Q: What does r2SCAN+U give for VYO3 (C2/c)?
A: The phonon entropy Sph(50 K) is 4.5 J/(mol K), the phonon entropy Sph(100 K) is 19.5 J/(mol K), the phonon entropy Sph(200 K) is 58.0 J/(mol K), the phonon entropy Sph(298 K) is 93.0 J/(mol K), the phonon entropy Sph(600 K) is 168.5 J/(mol K) and the phonon entropy Sph(1000 K) is 229.5 J/(mol K).

Task: estimate the r2SCAN+rVV10 result for GaInBa2Se5 (Cmc21).
Answer: phonon entropy Sph(50 K) 64.8 J/(mol K), phonon entropy Sph(100 K) 160.2 J/(mol K), phonon entropy Sph(200 K) 293.4 J/(mol K), phonon entropy Sph(298 K) 378.9 J/(mol K), phonon entropy Sph(600 K) 532.8 J/(mol K) and phonon entropy Sph(1000 K) 646.2 J/(mol K)

Q: What does r2SCAN+U give for FeCuAsO6 (C2/c)?
A: The phonon entropy Sph(50 K) is 6.3 J/(mol K), the phonon entropy Sph(100 K) is 27.9 J/(mol K), the phonon entropy Sph(200 K) is 84.6 J/(mol K), the phonon entropy Sph(298 K) is 140.4 J/(mol K), the phonon entropy Sph(600 K) is 270.0 J/(mol K) and the phonon entropy Sph(1000 K) is 378.0 J/(mol K).

Task: estimate the r²SCAN result for RhSbS (P213).
Answer: phonon entropy Sph(50 K) 5.1 J/(mol K), phonon entropy Sph(100 K) 21.9 J/(mol K), phonon entropy Sph(200 K) 56.7 J/(mol K), phonon entropy Sph(298 K) 82.5 J/(mol K), phonon entropy Sph(600 K) 132.3 J/(mol K) and phonon entropy Sph(1000 K) 169.8 J/(mol K)

Q: What does r²SCAN give for Pt5MgP (P4/mmm)?
A: The phonon entropy Sph(50 K) is 29.4 J/(mol K), the phonon entropy Sph(100 K) is 88.9 J/(mol K), the phonon entropy Sph(200 K) is 183.4 J/(mol K), the phonon entropy Sph(298 K) is 246.4 J/(mol K), the phonon entropy Sph(600 K) is 364.7 J/(mol K) and the phonon entropy Sph(1000 K) is 452.9 J/(mol K).

Task: estimate the r²SCAN result for Na2KBN2 (I4/mmm).
Answer: phonon entropy Sph(50 K) 12.6 J/(mol K), phonon entropy Sph(100 K) 43.8 J/(mol K), phonon entropy Sph(200 K) 102.6 J/(mol K), phonon entropy Sph(298 K) 146.4 J/(mol K), phonon entropy Sph(600 K) 235.2 J/(mol K) and phonon entropy Sph(1000 K) 306.6 J/(mol K)

Q: What does r²SCAN give for Be2MgSe3 (Cc)?
A: The phonon entropy Sph(50 K) is 13.2 J/(mol K), the phonon entropy Sph(100 K) is 45.0 J/(mol K), the phonon entropy Sph(200 K) is 105.0 J/(mol K), the phonon entropy Sph(298 K) is 151.8 J/(mol K), the phonon entropy Sph(600 K) is 247.2 J/(mol K) and the phonon entropy Sph(1000 K) is 321.6 J/(mol K).

Q: What does r²SCAN give for Bi2Ni4Zr2HfSb2 (I-42m)?
A: The phonon entropy Sph(50 K) is 36 J/(mol K), the phonon entropy Sph(100 K) is 125 J/(mol K), the phonon entropy Sph(200 K) is 275 J/(mol K), the phonon entropy Sph(298 K) is 375 J/(mol K), the phonon entropy Sph(600 K) is 561 J/(mol K) and the phonon entropy Sph(1000 K) is 701 J/(mol K).

Task: estimate the r2SCAN+rVV10 result for orthorhombic TlBr.
Answer: phonon entropy Sph(50 K) 35.2 J/(mol K), phonon entropy Sph(100 K) 65.2 J/(mol K), phonon entropy Sph(200 K) 98.6 J/(mol K), phonon entropy Sph(298 K) 118.2 J/(mol K), phonon entropy Sph(600 K) 153.0 J/(mol K) and phonon entropy Sph(1000 K) 178.4 J/(mol K)
Measurements on TlBr (Pm-3m) find a standard entropy of 28.8 cal/(mol K) (single crystal, 298 K).

Q: What does r2SCAN+rVV10 give for Cd4TeS3 (R3m)?
A: The phonon entropy Sph(50 K) is 61.6 J/(mol K), the phonon entropy Sph(100 K) is 134.4 J/(mol K), the phonon entropy Sph(200 K) is 242.4 J/(mol K), the phonon entropy Sph(298 K) is 315.2 J/(mol K), the phonon entropy Sph(600 K) is 450.4 J/(mol K) and the phonon entropy Sph(1000 K) is 551.2 J/(mol K).

Task: estimate the r2SCAN+U result for LiMnO(AsO4) (P-1).
Answer: phonon entropy Sph(50 K) 4.0 J/(mol K), phonon entropy Sph(100 K) 23.2 J/(mol K), phonon entropy Sph(200 K) 76.0 J/(mol K), phonon entropy Sph(298 K) 125.6 J/(mol K), phonon entropy Sph(600 K) 239.2 J/(mol K) and phonon entropy Sph(1000 K) 335.2 J/(mol K)

Task: estimate the r2SCAN+U result for Ga2MnF6 (C2/c).
Answer: phonon entropy Sph(50 K) 32.4 J/(mol K), phonon entropy Sph(100 K) 87.3 J/(mol K), phonon entropy Sph(200 K) 182.7 J/(mol K), phonon entropy Sph(298 K) 253.8 J/(mol K), phonon entropy Sph(600 K) 396.9 J/(mol K) and phonon entropy Sph(1000 K) 508.5 J/(mol K)

Task: estimate the r2SCAN+rVV10 result for Sb2S3 (P21/c).
Answer: phonon entropy Sph(50 K) 28.5 J/(mol K), phonon entropy Sph(100 K) 69.0 J/(mol K), phonon entropy Sph(200 K) 133.0 J/(mol K), phonon entropy Sph(298 K) 177.5 J/(mol K), phonon entropy Sph(600 K) 261.0 J/(mol K) and phonon entropy Sph(1000 K) 324.0 J/(mol K)
Measurements on Sb2S3 (Pnma) find a standard entropy of 182.2 J/(mol K) (298 K).

Q: What does r2SCAN+rVV10 give for Cu3CsS2 (P-3m1)?
A: The phonon entropy Sph(50 K) is 45.6 J/(mol K), the phonon entropy Sph(100 K) is 101.4 J/(mol K), the phonon entropy Sph(200 K) is 180.0 J/(mol K), the phonon entropy Sph(298 K) is 233.4 J/(mol K), the phonon entropy Sph(600 K) is 333.6 J/(mol K) and the phonon entropy Sph(1000 K) is 409.2 J/(mol K).

Q: What does r²SCAN give for CoSF (P2/m)?
A: The phonon entropy Sph(50 K) is 3.3 J/(mol K), the phonon entropy Sph(100 K) is 15.6 J/(mol K), the phonon entropy Sph(200 K) is 45.6 J/(mol K), the phonon entropy Sph(298 K) is 69.9 J/(mol K), the phonon entropy Sph(600 K) is 118.5 J/(mol K) and the phonon entropy Sph(1000 K) is 155.7 J/(mol K).

Q: What does r²SCAN give for B19 MoRh (Pmma)?
A: The phonon entropy Sph(50 K) is 3.2 J/(mol K), the phonon entropy Sph(100 K) is 17.0 J/(mol K), the phonon entropy Sph(200 K) is 43.2 J/(mol K), the phonon entropy Sph(298 K) is 61.4 J/(mol K), the phonon entropy Sph(600 K) is 95.0 J/(mol K) and the phonon entropy Sph(1000 K) is 120.4 J/(mol K).

Task: estimate the r2SCAN+rVV10 result for Cu2CsICl2 (P21/m).
Answer: phonon entropy Sph(50 K) 61.8 J/(mol K), phonon entropy Sph(100 K) 131.4 J/(mol K), phonon entropy Sph(200 K) 222.6 J/(mol K), phonon entropy Sph(298 K) 279.6 J/(mol K), phonon entropy Sph(600 K) 382.2 J/(mol K) and phonon entropy Sph(1000 K) 458.4 J/(mol K)

Q: What does r²SCAN give for CuMnVS4 (Imma)?
A: The phonon entropy Sph(50 K) is 11.2 J/(mol K), the phonon entropy Sph(100 K) is 48.3 J/(mol K), the phonon entropy Sph(200 K) is 126.7 J/(mol K), the phonon entropy Sph(298 K) is 186.2 J/(mol K), the phonon entropy Sph(600 K) is 301.0 J/(mol K) and the phonon entropy Sph(1000 K) is 389.2 J/(mol K).

Q: What does r²SCAN give for Sn2Ta (Fddd)?
A: The phonon entropy Sph(50 K) is 18.0 J/(mol K), the phonon entropy Sph(100 K) is 50.7 J/(mol K), the phonon entropy Sph(200 K) is 95.7 J/(mol K), the phonon entropy Sph(298 K) is 124.2 J/(mol K), the phonon entropy Sph(600 K) is 175.8 J/(mol K) and the phonon entropy Sph(1000 K) is 213.9 J/(mol K).

Q: What does r2SCAN+rVV10 give for CaSr2P4 (Fdd2)?
A: The phonon entropy Sph(50 K) is 18.9 J/(mol K), the phonon entropy Sph(100 K) is 67.2 J/(mol K), the phonon entropy Sph(200 K) is 154.0 J/(mol K), the phonon entropy Sph(298 K) is 214.9 J/(mol K), the phonon entropy Sph(600 K) is 331.8 J/(mol K) and the phonon entropy Sph(1000 K) is 419.3 J/(mol K).

Q: What does r²SCAN give for K4P2S6·4H2O (P21/c)?
A: The phonon entropy Sph(50 K) is 67 J/(mol K), the phonon entropy Sph(100 K) is 192 J/(mol K), the phonon entropy Sph(200 K) is 398 J/(mol K), the phonon entropy Sph(298 K) is 552 J/(mol K), the phonon entropy Sph(600 K) is 866 J/(mol K) and the phonon entropy Sph(1000 K) is 1123 J/(mol K).

Task: estimate the r2SCAN+rVV10 result for Rb4CaBr6 (R-3c).
Answer: phonon entropy Sph(50 K) 121 J/(mol K), phonon entropy Sph(100 K) 265 J/(mol K), phonon entropy Sph(200 K) 440 J/(mol K), phonon entropy Sph(298 K) 547 J/(mol K), phonon entropy Sph(600 K) 736 J/(mol K) and phonon entropy Sph(1000 K) 876 J/(mol K)

Q: What does r2SCAN+rVV10 give for AgInTeSe (Cc)?
A: The phonon entropy Sph(50 K) is 41.6 J/(mol K), the phonon entropy Sph(100 K) is 86.0 J/(mol K), the phonon entropy Sph(200 K) is 146.4 J/(mol K), the phonon entropy Sph(298 K) is 184.4 J/(mol K), the phonon entropy Sph(600 K) is 252.8 J/(mol K) and the phonon entropy Sph(1000 K) is 303.6 J/(mol K).

Q: What does r²SCAN give for TaLiF6 (R-3)?
A: The phonon entropy Sph(50 K) is 22.4 J/(mol K), the phonon entropy Sph(100 K) is 64.8 J/(mol K), the phonon entropy Sph(200 K) is 142.4 J/(mol K), the phonon entropy Sph(298 K) is 202.4 J/(mol K), the phonon entropy Sph(600 K) is 325.6 J/(mol K) and the phonon entropy Sph(1000 K) is 424.0 J/(mol K).